tetragonal ordered BeTe$_{0.75}$Se$_{0.25}$ (No. 115), (001) surface plane, top layer a half-occupied layer of Be, then Te, Be and Se, from the bulk band edges by HSE06 => surface ionization energy 5.43 eV
Mg2CdTe3 (Cc) by r2SCAN and r2SCAN+rVV10 (remark: signs depend on the cell's orientation) => ions' part of the Pockels coefficient (r33) 0.45 pm/V, ions' part of the Pockels coefficient (r21) 0.27 pm/V, ions' part of the Pockels coefficient (r62) 0.20 pm/V, ions' part of the Pockels coefficient (r11) -0.16 pm/V, ions' part of the Pockels coefficient (r23) -0.16 pm/V, ions' part of the Pockels coefficient (r42) -0.15 pm/V
1L-BiOI/1L-WS$_2$ by HSE06 with r2SCAN's spin-orbit shift => computed lower sheet's gap 2.044 eV, computed upper sheet's gap 2.015 eV
trigonal Te (P3121), Sb on Te's site by HSE06 => transition level above valence band (0/-1) 0.00 eV
hexagonal MnRaO$_3$ (No. 194) by r2SCAN+U => energy above hull 0.0 meV/atom, density 7.54 g/cm³, formation energy with spin-orbit coupling -2.485 eV/atom
rhombohedral ZnCrTa (No. 166) by r²SCAN => states at the Fermi level per eV per atom of its element (Ta 5d) 0.68, states at the Fermi level per eV per atom of its element (Cr 3d) 0.75, states at the Fermi level per eV per atom of its element (Zn 3d) 0.016
orthorhombic IrNi$_2$ (No. 71) by r²SCAN => states at the Fermi level 0.84 per eV per atom
triclinic Co(C$_2$H$_8$N$_2$)(C$_2$O$_4$) (No. 2) by r2SCAN+rVV10 => mean on site force constant (N) 757 N/m, mean on site force constant (H) 252 N/m, mean on site force constant (Co) 191 N/m, mean on site force constant (C) 847 N/m, mean on site force constant (O) 418 N/m
orthorhombic ordered PbS$_{0.25}$Se$_{0.75}$ (No. 47) by HSE06 (remark: doubtful) => hole mass (harmonic mean over directions) 0.127 m_e
monoclinic lithium ruthenate (No. 12) by r²SCAN => electrons per atom (filled shells, Ru 4d) 6.0, band centre from the Fermi level (filled shells, Ru 4d) -4.12 eV, electrons per atom (filled shells, O 2p) 5.0, band centre from the Fermi level (filled shells, O 2p) -4.41 eV
monoclinic SnAuP$_2$ (No. 12) by r²SCAN => states at the Fermi level 0.24 per eV per atom
HoCr2Si2 (I4/mmm, tetragonal) by r²SCAN => bulk modulus 103 GPa
orthorhombic CoTe2 (Pnnm) by r2SCAN+D4 => bulk modulus 79 GPa
Na3SmTm2O6 (C2/m) by r²SCAN => electron density of states mass 0.43 m_e, effective density of conduction states at 300 K 7e+18 per cm³, distance to the next conduction band 1.29 eV, hole mass 3.3 m_e, hole density of states mass 9.3 m_e, effective density of valence states at 300 K 7.2e+20 per cm³
Ti4BeN2 (Cmcm) by r²SCAN => density 4.68 g/cm³, energy above competing phases -6 meV/atom, cohesive energy 5.87 eV/atom, states at Fermi level 0.37 per eV per atom
In$_3$Pd/amorphous HfO$_2$ interface by r²SCAN (remark: a learned potential made the glass; this method failed a lab check: effective work function on HfO₂) => effective work function 4.065 eV